Q: What does PBEsol give for Ba2Mg2AlGa5 (C222) (remark: doubtful: it relaxed to a cell whose proportions differ from the given one's by over 8%)?
A: The heat of formation is -0.40 eV per atom.

Task: estimate the rVV10 result for Sn2GeZnSe4 (Pm).
Answer: heat of formation -0.41 eV per atom

Q: What does r²SCAN give for Sc6GaAs2 (P-62m)?
A: The heat of formation is -0.91 eV per atom.

Task: estimate the LDA result for SnGe3Si6 (Imm2) (remark: doubtful: it includes the strain energy of another functional's geometry).
Answer: heat of formation 0.05 eV per atom